{"formula": "La2Rh", "sg": "Pnma", "xc": "r²SCAN", "total magnetic moment per formula unit [μB]": 0.00}
{"formula": "lead manganese chloride PbMnCl6", "sg": "Pmma, no. 51", "xc": "rVV10", "remark": "another spin order may be lower", "total magnetic moment per formula unit [μB]": 3.87}
{"formula": "TiCuAl", "sg": "Imma", "xc": "PBEsol", "total magnetic moment per formula unit [μB]": 0.88}
{"formula": "Ti-Co-Ir-In compound Ti2Co3IrIn2", "sg": "Pn-3m, no. 224", "xc": "PBEsol", "total magnetic moment per formula unit [μB]": 2.04}
{"formula": "lithium strontium gallium arsenide LiSrGaAs2", "sg": "P3m1, no. 156", "xc": "r²SCAN", "total magnetic moment per formula unit [μB]": 0.00}
{"formula": "Ti-Fe-Pb compound Ti2Fe2Pb", "sg": "P4/mbm, no. 127", "xc": "PBE", "remark": "another spin order may be lower", "total magnetic moment per formula unit [μB]": 2.74}
{"formula": "Sb5Se5S2", "sg": "P1", "xc": "r²SCAN", "total magnetic moment per formula unit [μB]": 0.00}
{"formula": "BaCr2As2", "sg": "I4/mmm", "xc": "PBE", "remark": "not the ground state", "total magnetic moment per formula unit [μB]": 4.74}
{"formula": "NaBC", "sg": "P6_3/mmc, no. 194", "xc": "r²SCAN", "total magnetic moment per formula unit [μB]": 0.00}
{"formula": "TaMoSe2S2", "sg": "P-6m2, no. 187", "xc": "rev-vdW-DF2", "total magnetic moment per formula unit [μB]": 0.00}
{"formula": "tungsten vanadium chromium nitride WV2CrN4", "sg": "Cmmm, no. 65", "xc": "optPBE-vdW", "remark": "another spin order may be lower", "total magnetic moment per formula unit [μB]": 4.14}
{"formula": "ScGe3As5", "sg": "P4/nmm, no. 129", "xc": "r2SCAN+rVV10", "total magnetic moment per formula unit [μB]": 0.00}
{"formula": "In-Nb-Cu compound InNbCu4", "sg": "F-43m, no. 216", "xc": "MS0", "remark": "another spin order may be lower", "total magnetic moment per formula unit [μB]": 1.81}
{"formula": "Nb-Mn-Ir compound Nb3MnIr4", "sg": "Pmma, no. 51", "xc": "r²SCAN", "total magnetic moment per formula unit [μB]": 0.00}
{"formula": "Ni2Hg15O3", "sg": "C2/m", "xc": "r²SCAN", "remark": "the magnetic order is undecided", "total magnetic moment per formula unit [μB]": 0.00}
{"formula": "nickel beryllium bismuth telluride Ni5Be3BiTe", "sg": "P4/nmm, no. 129", "xc": "r2SCAN+rVV10", "total magnetic moment per formula unit [μB]": 0.00}